Computed values

Calculations on ZrTa2C3 (Immm) with HSE06 yield a ΔE_f of -0.87 eV atom⁻¹.
Calculations on a Sb substitutional on Po in Fr5CuO2Po (P4/mmm) (1 out of 4) with r2SCAN yield a lattice parameter a of 6.143 angstrom, a c lattice constant of 9.764 angstrom, a doped-site bond distance d_avg, averaged over the 12 nearest neighbours of 4.138 angstrom and a ΔV/V (per-atom volumes) of 0.260 %.